Computed values

BaMg5As4 [P-3m1] by r²SCAN => Ba 5p electron count per atom (filled states) 6.0, barium 5p band centre (filled states only, valence band top at zero) -13.21 eV, As 4s electron count per atom (filled states) 1.8, arsenic 4s band centre (filled states only, valence band top at zero) -10.08 eV, As 4p electron count per atom (filled states) 5.0, arsenic 4p band centre (filled states only, valence band top at zero) -1.96 eV
CsIn5Br6 [C2/m] by r2SCAN+rVV10 => Cs 5p electron count per atom (filled states) 6.0, cesium 5p band centre (filled states only, valence band top at zero) -8.69 eV, In 5s electron count per atom (filled states) 1.9, indium 5s band centre (filled states only, valence band top at zero) -3.09 eV, In 5p electron count per atom (filled states) 0.9, Br 4p electron count per atom (filled states) 5.4